Computed values

Q: What does HSE06 give for RaCrF6 (R-3m)?
A: The magnetic moment is 2.0 μB/formula unit.